Simulation summary

| Compound | Symmetry | Theory | Result |
|---|---|---|---|
| Lu3AlO6 | R-3 | DFT (PBEsol) | cell volume (hexagonal axes) 736.1 Å³; number of formula units Z 6 |
| CdSnO3 | R3m | DFT (PBEsol) | unit cell volume (hexagonal axes, Z = 3) 199.2 Å³; volume per atom 13.28 Å³ |
| Ba2NiRh | R3m | r²SCAN+rVV10 | volume of the unit cell (hexagonal axes) 396.0 Å³; number of atoms in the cell 12; volume per atom 33.00 Å³ |
| Ca2PtP | Amm2 | hybrid DFT (HSE06) | unit cell volume 185.9 Å³; number of formula units Z 2 |
| Au2Ag7 | P-31m | DFT (PBEsol) | cell volume V 150.4 Å³; number of formula units Z 1 |
| CdZn2S2Se | Imm2 | DFT (r2SCAN) | conventional cell volume 267.9 Å³; number of formula units Z 2 |
| Sc2Os | Fd-3m | DFT (r2SCAN) | volume of the conventional unit cell (Z = 32) 1843 Å³; volume per atom 19.20 Å³ |
| NbRh2Al3 | P4/mmm | DFT (r2SCAN) | unit cell volume 86.13 Å³; number of atoms in the cell 6 |
| Ta4WRu | P4/mmm | DFT (PBEsol) | unit-cell volume (6 atoms) 99.06 Å³ |
| HfTaNb | P3m1 | MS1 | conventional cell volume 56.60 Å³; number of atoms in the cell 3 |
| V2Pd5Pt | I4/mmm | DFT (r2SCAN) | conventional cell volume 233.6 Å³; number of formula units Z 2 |
| Ge5MgSe4Te2 | Pmm2 | DFT (PBEsol) | unit cell volume 276.5 Å³; number of atoms in the cell 12 |
| NiRu | Pm-3m | DFT (PBEsol) | unit cell volume (Z = 1) 23.85 Å³ |
| SnZnS2 | P-6m2 | rVV10 | unit-cell volume 222.0 Å³; number of atoms in the cell 8 |
| β-GaN | - | MS2 | volume of the conventional unit cell (8 atoms) 94.79 Å³ |
| LuGaSn | Imma | revPBE | unit cell volume (12 atoms) 289.9 Å³ |